First-principles data

1. Ba2Cu2PuSe5 (C2/m): r²SCAN+rVV10 volume of the conventional unit cell 513.2 Å³, number of formula units Z 2
2. NbScBa₂O₆ (No. 123): DFT-LDA cell volume V 134.0 Å³, number of atoms in the cell 10
3. PbBaGe₂O₆ (No. 123): DFT (PBEsol) volume of the unit cell 116.9 Å³, number of formula units Z 1
4. TaPt (P4/mmm): r2SCAN meta-GGA cell volume 32.26 Å³, number of formula units Z 1, volume per atom 16.13 Å³
5. AlCu (No. 166): PET-MAD-S 1.6 (machine-learned potential) unit cell volume (hexagonal axes, Z = 3) 80.22 Å³
6. CaB6 (Pm-3m): rev-vdW-DF2 unit cell volume (Z = 1) 70.49 Å³
7. Ni₇Sr₈H₂₄ (No. 221): r2SCAN meta-GGA cell volume V 399.8 Å³, number of formula units Z 1, volume per atom 10.25 Å³
8. CuGaCOCl4 (P-1): r²SCAN+rVV10 volume of the unit cell 363.7 Å³, number of formula units Z 2, volume per atom 22.73 Å³
9. Hf₂CdMgO₆ (No. 38): DFT-LDA cell volume 224.4 Å³, number of atoms in the cell 20
10. Cr₁₂CdBa₁₇S₃₆ (No. 1): HSE06 hybrid DFT cell volume (Z = 1) 1567 Å³
11. SnMg₂ (No. 189): r2SCAN meta-GGA unit cell volume 213.1 Å³, number of atoms in the cell 9
12. Ag₄OBrI (No. 107): HSE06 hybrid DFT cell volume 306.9 Å³, number of atoms in the cell 14
13. ZnRu₂Ce₂ (No. 71): DFT (PBEsol) cell volume 190.4 Å³, number of formula units Z 2, volume per atom 19.04 Å³
14. Ag₄Ni (No. 71): optPBE-vdW conventional cell volume (10 atoms) 165.7 Å³
15. Nb₂SrSi₂C (No. 123): MACE-MPA-0 (machine-learned potential) unit cell volume (Z = 1) 106.9 Å³
16. fluorite-type NiSi₂: DFT (PBEsol) volume of the unit cell 156.7 Å³, number of atoms in the cell 12
17. NbAu3 (Pmmn): r2SCAN meta-GGA unit cell volume 139.0 Å³, number of atoms in the cell 8
18. Ga₃Co (No. 136): MACE-MPA-0 (machine-learned potential) volume of the conventional unit cell 250.5 Å³, number of atoms in the cell 16, volume per atom 15.65 Å³
19. IrCoFeMn (No. 216): r2SCAN meta-GGA conventional cell volume 206.1 Å³, number of formula units Z 4, volume per atom 12.88 Å³
20. Al₄RhCo₂ (No. 166): N12 unit cell volume (hexagonal axes) 274.3 Å³, number of atoms in the cell 21, volume per atom 13.06 Å³
21. PbZrF6 (Cmme): DFT (PBEsol) cell volume V (Z = 4) 448.6 Å³
22. CSi₃ (No. 115): DFT (PBEsol) unit-cell volume (4 atoms) 58.20 Å³, volume per atom 14.55 Å³
23. 3R-CuLaO₂: r²SCAN+D4 unit-cell volume (hexagonal axes) 215.5 Å³, number of formula units Z 3
24. Hg₇S₂Se₃Te₂ (No. 160): PET-MAD-S 1.6+D3(BJ) (machine-learned potential) unit-cell volume (hexagonal axes, 42 atoms) 1248 Å³
25. BaAl2O4 (P6322): rigid-ion Morse (force field) unit cell volume (Z = 2) 206.7 Å³
26. BSe (No. 164): r²SCAN+rVV10 cell volume V (4 atoms) 65.90 Å³
27. SiO2 (Fd-3m): rigid-ion Morse (force field) unit cell volume (Z = 8) 408.3 Å³, volume per atom 17.01 Å³
28. Cd2SSe (P4/mmm): PET-OMat-S (machine-learned potential) unit cell volume 89.25 Å³, number of formula units Z 1, volume per atom 22.31 Å³
29. Ru₃Sc₂Ta (No. 123): PET-MAD-S 1.6 (machine-learned potential) conventional cell volume 97.46 Å³, number of atoms in the cell 6
30. La₃GdO (No. 123): r2SCAN meta-GGA unit cell volume 141.4 Å³, number of atoms in the cell 5
31. VFe2Pt3 (P4/mmm): r2SCAN meta-GGA volume of the conventional unit cell 83.56 Å³, number of atoms in the cell 6
32. ZnSrSi (No. 194): PET-OMat-S (machine-learned potential) cell volume 145.5 Å³, number of formula units Z 2